Simulation summary

P2S6Ti [Fdd2, orthorhombic] | r²SCAN+rVV10 | total magnetic moment: 0.00 μB/formula unit